C11b Zr2Pd / r2SCAN / E_form -0.49 eV atom⁻¹
orthorhombic KMnO2 in Pmmn, double counting: following, kelvin: 600 / PBEsol+DMFT at 600 K / spectral weight on magnetic ions normalised to the total at the poorer edge of the DMFT energy gap, assigned 0 if there is no gap or a broad band sets it 64 %
tetragonal Sr5Pb3 in I4/mmm / r2SCAN / E_form -0.45 eV atom⁻¹
Ti2CIn MAX phase / PBE / density of states within about 0.2 eV of the Fermi energy 0.304 states/eV per atom